Computed values

rhombohedral Ba7Pt(BO3)6 (R-3) | r²SCAN | isochoric heat capacity (50 K) 141 J/(mol K) | isochoric heat capacity (100 K) 291 J/(mol K) | isochoric heat capacity (200 K) 458 J/(mol K) | isochoric heat capacity (298 K) 554 J/(mol K) | isochoric heat capacity (600 K) 694 J/(mol K) | isochoric heat capacity (1000 K) 755 J/(mol K)
ScPtBi (F-43m) | r²SCAN | lowest optical phonon at the zone centre (negative if imaginary) 132.8 cm⁻¹ | mean linear thermal expansion coefficient at 300 K 9.451 10⁻⁶/K | mean Grüneisen parameter at 300 K 1.785 | heat capacity at constant pressure at 300 K 72.81 J/(mol K) | entropy at 298.15 K 115.17 J/(mol K)
MnCo3Ge2 (P-3m1) | r²SCAN | energy above hull 52 meV/atom | cohesive energy 4.36 eV/atom | states at Fermi level 0.30 per eV per atom | unenhanced Sommerfeld coefficient 4.32 mJ/(mol K²) | density 8.89 g/cm³
Pt8Zn2Ga (C2/m) | r²SCAN | energy above hull 69 meV/atom | cohesive energy 5.02 eV/atom | states at Fermi level 0.70 per eV per atom | unenhanced Sommerfeld coefficient 18.0 mJ/(mol K²) | density 17.87 g/cm³ | formation energy with spin-orbit coupling -0.339 eV/atom
tetragonal Nb5Ge3 | r²SCAN | isochoric heat capacity (50 K) 40.8 J/(mol K) | isochoric heat capacity (100 K) 115.2 J/(mol K) | isochoric heat capacity (200 K) 171.2 J/(mol K) | isochoric heat capacity (298 K) 185.6 J/(mol K) | isochoric heat capacity (600 K) 196.0 J/(mol K) | isochoric heat capacity (1000 K) 198.4 J/(mol K)
WMoN (P4/nmm) | PBEsol+DMFT | electronic heat capacity coefficient γ 2.970 mJ/(mol K²)
orthorhombic Y5HfZn6 (Immm) | r²SCAN | energy above hull 39 meV/atom | cohesive energy 3.31 eV/atom | states at Fermi level 0.70 per eV per atom | unenhanced Sommerfeld coefficient 19.8 mJ/(mol K²) | density 6.50 g/cm³ | formation energy with spin-orbit coupling -0.331 eV/atom
hexagonal CsBaHg4 (P6/mmm) | r²SCAN | energy above hull 8 meV/atom | cohesive energy 1.19 eV/atom | states at Fermi level 0.63 per eV per atom | unenhanced Sommerfeld coefficient 8.88 mJ/(mol K²) | density 8.10 g/cm³ | formation energy with spin-orbit coupling -0.467 eV/atom
monoclinic Sc2WO5 (P21/c) | PET-MAD, harmonic, at constant volume, on a structure that the potential relaxed and DFT didn't | harmonic heat capacity at 298 K by a learned potential 151.2 J/(mol K)
Sc5Co5Ga (Cmcm) | r²SCAN | energy above hull 127 meV/atom | cohesive energy 4.49 eV/atom | states at Fermi level 0.64 per eV per atom | unenhanced Sommerfeld coefficient 16.5 mJ/(mol K²) | density 5.40 g/cm³
rhombohedral Sc8Si3Te4S (R-3m) | r²SCAN | energy above hull 18 meV/atom | cohesive energy 4.90 eV/atom | states at Fermi level 0.33 per eV per atom | unenhanced Sommerfeld coefficient 12.5 mJ/(mol K²) | density 4.51 g/cm³ | formation energy with spin-orbit coupling -1.255 eV/atom
Cr3B4 (Immm) | r²SCAN | bulk modulus at 300 K 202 GPa | heat capacity at constant pressure at 300 K 118.3 J/(mol K) | specific heat at 300 K 0.593 J/(g K) | electrons part of heat capacity 2.1 J/(mol K)